Computed values

Calculations on SnPbGe2 (space group P3m1) with PET-OMat-S (machine-learned potential) (remark: without LO-TO splitting) yield a top zone-centre optical mode of 207 cm-1.